Q: What does r2SCAN+U give for trigonal Cs2NiPdCl6 (space group P-3m1, #164)?
A: The volume of the conventional unit cell (20 atoms) is 523.8 Å³.

Q: What does DFT-PBE give for orthorhombic TbSm2Mn2Ge3 (space group Cmcm, #63)?
A: The volume of the conventional unit cell (Z = 4) is 677.1 Å³.

Q: What does DFT-PBEsol give for tetragonal W5Mo4 (space group I4/mmm, #139)?
A: The volume of the conventional unit cell is 280.1 Å³ and the number of formula units Z is 2.

Task: estimate the DFT-r2SCAN result for monoclinic bismuth manganite (space group C2/c, #15).
Answer: volume of the conventional unit cell (Z = 8) 487.6 Å³ and volume per atom 12.19 Å³

Q: What does DFT (LDA) give for 2H-silver gallium oxide?
A: The volume of the conventional unit cell is 91.73 Å³ and the number of formula units Z is 2.

Q: What does PBE+D3(BJ) give for Sb2S2Te (space group C2/m)?
A: The volume of the conventional unit cell is 261.8 Å³ and the number of atoms in the cell is 10.

Task: estimate the PET-MAD-S 1.6 (machine-learned potential) result for cubic BaSrCaMoO6 (space group F-43m, #216).
Answer: volume of the conventional unit cell 575.3 Å³ and number of atoms in the cell 40

Task: estimate the MACE-MPA-0 (machine-learned potential) result for cubic magnesium phosphide (space group Pn-3m, #224).
Answer: volume of the conventional unit cell 216.3 Å³ and number of atoms in the cell 10